C<sub>12</sub>H<sub>28</sub>Cd<sub>3</sub>N<sub>30</sub>O<sub>2</sub> (C2, No. 5) | r2SCAN+rVV10 shifted to the HSE06 gap | onset of direct absorption at 1 per μm 4.52 eV | theoretical onset above band gap 0.29 eV | onset of direct absorption at 10 per μm 5.78 eV | direct absorption at 589 nm 0.00 per μm | efficiency of an ideal solar cell 0.5 μm thick by direct absorption 0.0 %
Cu<sub>2</sub>Ga<sub>2</sub>Se<sub>3</sub>S(001) surface (C2, No. 5), outermost layer Cu, subsurface Se, from the bulk band edges | r2SCAN meta-GGA | surface electron affinity 4.28 eV
Tl<sub>3</sub>NpTi<sub>2</sub>Te<sub>6</sub> (C2/m, No. 12) | r2SCAN+rVV10 | states at the Fermi level per eV per atom of its element (Tl 6s) 0.001 | states at the Fermi level per eV per atom of its element (Tl 6p) 0.003 | states at the Fermi level per eV per atom of its element (Np 6d) 0.027 | states at the Fermi level per eV per atom of its element (Np 5f) 0.004 | states at the Fermi level per eV per atom of its element (Ti 3d) 0.12 | states at the Fermi level per eV per atom of its element (Te 5s) 0.00
BaPtCl<sub>6</sub> (barium chloroplatinate) (C2/c, No. 15), substitutional O on the Cl site (OCl), 8f site, fractional coordinates 0.2, 0.49, 0.5 | r2SCAN+rVV10 with HSE06 band edges | transition level above valence band (+1/0) 0.04 eV | transition level below conduction band (+1/0) 3.06 eV | transition level above valence band (0/-1) 2.15 eV | transition level below conduction band (0/-1) 0.96 eV
wolframite-type gallium orthotantalate (P2/c, No. 13), substitutional N on the O site (NO), 4g (0.27, 0.39, 0.42), in the defect's most favourable growth limit | r2SCAN with HSE06 band edges | formation energy with Fermi level at valence band top (charge +3) -2.04 eV | formation energy with Fermi level at valence band top (charge +2) -0.85 eV | formation energy with Fermi level at valence band top (charge 0) 2.46 eV | formation energy with Fermi level at valence band top (charge -1) 4.76 eV
K<sub>2</sub>Li<sub>2</sub>HfSe<sub>4</sub> (C2/m, No. 12) | HSE12 | theoretical band gap 2.19 eV
Cd3Hg2S4Se (R3m) | DFT (PBEsol) (remark: doubtful: the gap is so narrow that the bands may be crossed or inverted) | theoretical smallest direct gap 0.055 eV
LaLu(CN2)3 (R3c) | r2SCAN meta-GGA | theoretical band gap 4.16 eV
TiRu<sub>3</sub>P<sub>2</sub>(010) surface (Pmc2<sub>1</sub>, No. 26), film 20.4 angstroms in thickness | DFT-LDA (remark: doubtful: the average over energy may be far from the value at the Fermi level itself, and can even change the other way) | density of states within about 0.2 eV of the Fermi level 0.451 states/eV per atom
Cs<sub>2</sub>UO<sub>2</sub>F<sub>4</sub> (C2/m, No. 12) | r2SCAN shifted to the HSE06 gap | onset of direct absorption at 1 per μm 6.15 eV | theoretical onset above band gap 1.15 eV | onset of direct absorption at 10 per μm 6.50 eV | direct absorption at 589 nm 0.00 per μm | efficiency of an ideal solar cell 0.5 μm thick by direct absorption 0.0 %
C<sub>11</sub>H<sub>12</sub>N<sub>2</sub>O<sub>2</sub> (P-1, No. 2) | HSE06 hybrid DFT | theoretical band gap 4.43 eV
Pt<sub>2</sub>GaBi (P2<sub>1</sub>/m, No. 11) | r2SCAN meta-GGA | plasma frequency 5.39 eV | rms Fermi velocity 7.17 ×10⁵ m/s | resistivity times mean free path 13.1 ×10⁻¹⁶ Ω m² | lowest plasma frequency 4.44 eV | highest plasma frequency 6.19 eV | resistivity times mean free path along best axis 10.4 ×10⁻¹⁶ Ω m²